[r2SCAN with HSE06 band edges] NiRe on amorphous ZrO2 (remark: a learned potential made the glass; doubtful): Schottky barrier height for holes = 3.549 eV
[r2SCAN with HSE06 band edges] crystalline Ti3ZrN4 on amorphous Al2O3 with 2 O/nm² between them (remark: a learned potential made the glass; doubtful): Schottky barrier height for holes = 4.245 eV
[r2SCAN+rVV10 with HSE06 band edges] Ag(110)/CsPbCl3(110), coincidence cell 2 (remark: this method failed a lab check: a barrier's change between two metals on one substrate): Schottky barrier height for holes = 1.15 eV
[r2SCAN with HSE06 band edges] crystalline ZrN on amorphous HfSiO4 with 2 O/nm² between them (remark: a learned potential made the glass; doubtful): Schottky barrier height for holes = 4.298 eV
[r2SCAN with hybrid band edges] a-Ti0.6Ca0.4O1.6 in contact with 4H-SiC (remark: a learned potential made the glass): ΔEv (barrier for holes) = 2.42 eV
[r2SCAN with HSE06 band edges] a-ZrO2 covered by crystalline NbTiC2, with 7 O/nm² at the interface (remark: a learned potential made the glass; doubtful): Schottky barrier height for holes = 3.984 eV
[r2SCAN with HSE06 band edges] a-Al2O3 covered by crystalline Mo3TaN4, with 4.5 O/nm² at the interface (remark: a learned potential made the glass; doubtful): Schottky barrier height for holes = 3.226 eV
[r2SCAN with HSE06 band edges] a-SiO2 covered by Fe3Ir (remark: a learned potential made the glass; doubtful): Schottky barrier height for holes = 4.876 eV
[r2SCAN with HSE06 band edges] a-Al2O3 covered by crystalline W3Ru (remark: a learned potential made the glass; doubtful): Schottky barrier height for holes = 3.942 eV
[r2SCAN with HSE06 band edges] a-HfSiO4 covered by crystalline Pt3Hf, with 7 O/nm² at the interface (remark: a learned potential made the glass; doubtful): Schottky barrier height for holes = 3.116 eV
[r2SCAN with HSE06 band edges] a-HfO2 covered by crystalline Hf3Nb, with 2 O/nm² at the interface (remark: a learned potential made the glass; doubtful): Schottky barrier height for holes = 4.33 eV
[r2SCAN with HSE06 band edges] a-ZrO2 covered by largely disordered Sr3Mo, with 2 O/nm² at the interface (remark: a learned potential made the glass; doubtful): Schottky barrier height for holes = 4.36 eV
[r2SCAN with hybrid band edges] a-Mg0.9P0.1O1.15 in contact with GaN (remark: a learned potential made the glass): ΔEv (barrier for holes) = 1.97 eV
[r2SCAN with HSE06 band edges] a-ZrO2 covered by crystalline TaAlN2 (remark: a learned potential made the glass; doubtful): Schottky barrier height for holes = 4.116 eV
[r2SCAN with HSE06 band edges] a-SiO2 covered by Ca (remark: a learned potential made the glass; doubtful): Schottky barrier height for holes = 6.214 eV
[r2SCAN+rVV10 with HSE06 band edges] P42/n Nb3Si(100) on Pm-3m K3AuO(100) (remark: this method failed a lab check: a barrier's change between two metals on one substrate): Schottky barrier height for holes = 1.44 eV
[r2SCAN with hybrid band edges] a-B0.5Be0.5O0.91N0.23 in contact with 4H-SiC (remark: a learned potential made the glass): ΔEv (barrier for holes) = 2.174 eV
[r2SCAN with HSE06 band edges] Pt3Rh on amorphous SiO2 (remark: a learned potential made the glass; doubtful): Schottky barrier height for holes = 4.07 eV
[r2SCAN with HSE06 band edges] a-HfSiO4 covered by crystalline VW, with 7 O/nm² at the interface (remark: a learned potential made the glass; doubtful): Schottky barrier height for holes = 3.96 eV
[r2SCAN with HSE06 band edges] a-ZrO2 covered by crystalline W3Pd, with 2 O/nm² at the interface (remark: a learned potential made the glass; doubtful): Schottky barrier height for holes = 3.74 eV
[r2SCAN with HSE06 band edges] Nb3Tl on amorphous SiO2 (remark: a learned potential made the glass; doubtful): Schottky barrier height for holes = 5.195 eV
[r2SCAN with hybrid band edges] a-Al0.7Nb0.3O1.8 in contact with 1L WS2 (remark: a learned potential made the glass; this method failed its lab check): ΔEv (barrier for holes) = 3.139 eV
[r2SCAN with HSE06 band edges] a-Al2O3 covered by crystalline Ti3AlC4 (remark: a learned potential made the glass; doubtful): Schottky barrier height for holes = 4.658 eV
[r2SCAN with HSE06 band edges] Pd3Lu on amorphous SiO2 (remark: a learned potential made the glass; doubtful): Schottky barrier height for holes = 5.09 eV